Calculated properties

At the SCAN level, tetragonal CrAlHfN3 (I4mm) (remark: doubtful: the cell isn't fully relaxed; another spin order may be lower) shows a total spin moment of 0.51 μB/formula unit. According to LDA (VWN), tetragonal Co4NiAu (P4/mmm) (remark: another spin order may be lower) has a total spin moment of 7.02 μB/formula unit. According to DFT (r2SCAN), La8FeSn2 (C2/m) has a total spin moment of 1.41 μB/formula unit. According to DFT (r2SCAN), ThB2C2 (I4/mcm) has a total spin moment of 0.00 μB/formula unit. According to optB86b-vdW, tetragonal Mo5Si3 (I4/mcm) has a total spin moment of 0.00 μB/formula unit. At the DFT (PBE) level, orthorhombic Na2CrSe2 (Cmc2_1) shows a total spin moment of 0.00 μB/formula unit. At the DFT (r2SCAN) level, monoclinic BaMg3Ge2 (C2/m) shows a total spin moment of 0.00 μB/formula unit. According to DFT (r2SCAN), tetragonal Cs2CaF4 (I4/mmm) has a total spin moment of 0.00 μB/formula unit. At the r²SCAN+U level, triclinic MnNbBO5 (P-1) shows a total spin moment of 0.00 μB/formula unit. At the DFT (PBEsol) level, cubic La3Th (Pm-3m) shows a total spin moment of 0.00 μB/formula unit. At the DFT (r2SCAN) level, orthorhombic SiN (Pnnm) shows a total spin moment of 0.00 μB/formula unit. At the DFT (r2SCAN) level, tetragonal AgAuGaAlTe4 (I-4) shows a total spin moment of 0.00 μB/formula unit. According to DFT (r2SCAN), tetragonal Na2FeNiAs2 (P-4m2) has a total spin moment of 0.00 μB/formula unit. According to DFT (r2SCAN), orthorhombic V3WO8 (Immm) (remark: another spin order may be lower) has a total spin moment of 5.00 μB/formula unit. At the r²SCAN+U level, tetragonal PbVO3 shows a total spin moment of 0.00 μB/formula unit. At the PBE+U level, orthorhombic EuMnGaAl2 (Pnma) (remark: another spin order may be lower) shows a total spin moment of 4.71 μB/formula unit. At the DFT (r2SCAN) level, monoclinic LiCrW2O8 (P2) shows a total spin moment of 0.00 μB/formula unit. At the PBE+U level, orthorhombic MgV2Nb2O9 (Cmc2_1) shows a total spin moment of 0.00 μB/formula unit. According to DFT (r2SCAN), tetragonal AgCu2NbTe4 (P-42m) has a total spin moment of 0.00 μB/formula unit. At the r²SCAN+rVV10 level, tetragonal RaGa2Ge2 (I4/mmm) shows a total spin moment of 0.00 μB/formula unit. According to hybrid DFT (HSE06), tetragonal CuNi3O4 (I4/mmm) has a total spin moment of 0.00 μB/formula unit. At the DFT (r2SCAN) level, tetragonal Cs2NaCuH6 (I4/mmm) shows a total spin moment of 0.00 μB/formula unit. According to r²SCAN+D4, monoclinic NH4PF4 (C2/m) has a total spin moment of 0.00 μB/formula unit. At the OFR2 level, tetragonal MnCo4Al5 (P4/mmm) (remark: other calculations of this phase find no net moment) shows a total spin moment of 1.65 μB/formula unit.